Calculated properties

When a vacant Sn site in Er3CuSnS7 (space group P6_3, #173) (in the growth that favours it most) is calculated with r2SCAN with HSE06 band edges (remark: further charges may be stable), the E_form (EF at midgap) is 2.88 eV.

When interstitial H in stannite-type CZGeS (in the growth that favours it most) is calculated with r2SCAN with HSE06 band edges, the E_form (EF at midgap) is 1.85 eV.

When Al on Si's site in Cu2HgSiSe2S2 (space group Fmm2) (in the growth that favours it most) is calculated with r2SCAN with HSE06 band edges, the E_form (EF at midgap) is 0.60 eV.

We ran r2SCAN with HSE06 band edges on a N substitutional on O in calcium monoaluminate (space group P2_1/m, #11) (site 2e at 0.14 0.25 0.07, in the growth that favours it most) (remark: further charges may be stable) and found that its E_form (EF at midgap) is 1.55 eV.

When interstitial H in Ag2MgSiSe3S (space group Cm, #8) (in the growth that favours it most) is calculated with r2SCAN with HSE06 band edges, the E_form (EF at midgap) is 1.67 eV.

When a native N interstitial in Sr2ZnN2 (space group I4/mmm, #139) (in the growth that favours it most) is calculated with r2SCAN with HSE06 band edges, the E_form (EF at midgap) is 2.58 eV.

We ran r2SCAN+rVV10 with HSE06 band edges on an O substitutional on Te in InGa2Te3 (space group C2/m, #12) (site 4i at 0.47 0 0.68, in the growth that favours it most) (remark: further charges may be stable) and found that its E_form (EF at midgap) is 1.38 eV.

When a N substitutional on S in CuNbS3 (space group Pnma, #62) (site 4c at 0.28 0.25 0.4, in the growth that favours it most) is calculated with r2SCAN with HSE06 band edges (remark: further charges may be stable), the E_form (EF at midgap) is 2.37 eV.